Computed values

## schmitterite (uranyl tellurite) in Pbcm
r2SCAN+rVV10 results
shear modulus: 31.3 GPa
elastic modulus (E): 76.1 GPa
Poisson's ratio (μ): 0.22
D_calc: 7.13 g/cm³
bulk modulus: 36.6 GPa
A^U: 3.3
observed: density 6.916 g/cm³ (schmitterite, X-ray density from cell)